r²SCAN run on Ca₂Ir₂InGe₃ in Cm, monoclinic finished: reflectance (450 nm) = 41 %, reflectance (550 nm) = 45 %, reflectance (633 nm) = 49 %, reflectance (650 nm) = 50 %
r²SCAN run on Mg₄AgAl in I422, tetragonal finished: reflectance (450 nm) = 80 %, reflectance (550 nm) = 81 %, reflectance (633 nm) = 82 %, reflectance (650 nm) = 82 %
r²SCAN run on SrZnO₂ in P3₁21, trigonal finished: electron mass (in the ab plane) = 0.40 m_e, electron mass (along c) = 0.37 m_e
r²SCAN run on Ca₃Pd₂ in R-3, rhombohedral, temperature: 600 K finished: median free path (heat carriers) = 13 nm, median speed (heat carriers) = 2.0 km/s, median lifetime (heat carriers) = 6.4 ps
r²SCAN run on ScTi in Pbcm, orthorhombic finished: states at the Fermi level per eV per atom of its element (Sc 3d) = 0.25, states at the Fermi level per eV per atom of its element (Ti 3d) = 0.22
r2SCAN+rVV10 run on Na₂PbI₄ in Cmmm, orthorhombic finished: elastic constant (C44) = 7.0 GPa, elastic constant (C55) = 10.5 GPa, elastic constant (C66) = 6.6 GPa
HSE run on 4H-SiC in P63mc, Si on C's site next to interstitial O finished: metastable transition level above valence band (-1/-2) = 2.37 eV, metastable transition level below conduction band (-1/-2) = 0.77 eV
r²SCAN run on Ni2RhZn in I4/mmm finished: interband ε2 (0.5 eV) = 60, interband ε2 (0.75 eV) = 53, interband ε2 (1 eV) = 44, interband ε2 (1.25 eV) = 38, interband ε2 (1.5 eV) = 38, interband ε2 (2 eV) = 30